## Sc6Ni2Rh (Immm)
DFT (r2SCAN) results
number of interstitial electrons per formula unit: 0.50

## Ba6NNa16 (No. 229)
DFT (r2SCAN) results
number of interstitial electrons per formula unit: 3.37